Computed values

* GaAs0.4375P0.5625/In0.25Al0.3125Ga0.4375P on GaAs(001): HSE06 + spin-orbit coupling electron barrier from the first layer into the second -0.110 eV, hole barrier from the first layer into the second 0.383 eV, computed first layer's gap 1.711 eV, computed second layer's gap 1.984 eV
* interface of InAs1−xPx (x = 0.8125) with In0.875Al0.125As0.625P0.375 grown on InP(001): HSE06 + spin-orbit coupling electron barrier from the first layer into the second -0.0351 eV, hole barrier from the first layer into the second -0.168 eV, computed first layer's gap 1.17 eV, computed second layer's gap 0.963 eV
* interface of In0.1875Al0.8125As0.625Sb0.375 with In0.5Al0.5As0.75Sb0.25 grown on InP(110): HSE06 + spin-orbit coupling electron barrier from the first layer into the second -0.302 eV, hole barrier from the first layer into the second -0.104 eV, computed first layer's gap 1.545 eV, computed second layer's gap 1.139 eV
* interface of Ge with AlAs1−xPx (x = 0.5) grown on Ge(110): HSE06 + spin-orbit coupling (remark: this method failed a lab check: barrier for electrons) electron barrier from the first layer into the second -0.146 eV